Task: estimate the GGA-PBEsol result for Al₂PSb (space group P3m1) (uniaxial strain ε = -3% along [112̄0]).
Answer: E_strained − E_unstrained 7.016 meV/atom and uniaxial stress (tension positive) -3.074 GPa

Q: What does GGA-PBEsol give for In2Ga2GeO8 (space group C2/m) (-3% biaxial strain in the (001) plane)?
A: The E_strained − E_unstrained is 18.50 meV/atom and the average in-plane normal stress (+ tensile, − compressive) is -7.201 GPa.

Task: estimate the MACE-MPA-0 (machine-learned potential) result for L12 CoPt₃ (+1.5% [110] uniaxial strain, lateral dimensions fixed).
Answer: E_strained − E_unstrained 3.800 meV/atom and uniaxial stress (tension positive) 5.343 GPa

Q: What does PET-OMat-S (machine-learned potential) give for A15 Nb3Pt (space group Pm-3n) (-3% biaxial strain in the (110) plane, other dimensions held)?
A: The E_strained − E_unstrained is 47.77 meV/atom and the average in-plane normal stress (+ tensile, − compressive) is -15.71 GPa.

Task: estimate the EAM (force field) result for TiCoAl intermetallic (space group I4mm) (-1.5% [001] uniaxial strain, lateral dimensions fixed) (remark: doubtful: it relaxed to a cell whose proportions differ from the given one's by over 8%).
Answer: E_strained − E_unstrained 1.328 meV/atom and uniaxial stress (tension positive) -2.002 GPa

Q: What does GGA-PBEsol give for B3 BeTe (shear strain of +1.12% between the [110] and [001] directions)?
A: The E_strained − E_unstrained is 0.433 meV/atom and the shear stress σ_s is 0.563 GPa.

Q: What does EAM (force field) give for WMo₆ intermetallic (space group C2/m) (+1.6% (001) biaxial strain)?
A: The E_strained − E_unstrained is 11.22 meV/atom and the average in-plane normal stress (+ tensile, − compressive) is 7.091 GPa.

Task: estimate the optPBE-vdW result for lead tin sulfide (PbSn₂S₃) (space group P3̄m1) (uniaxial strain ε = -1.5% along [11̄00]).
Answer: E_strained − E_unstrained 1.170 meV/atom and uniaxial stress (tension positive) -0.906 GPa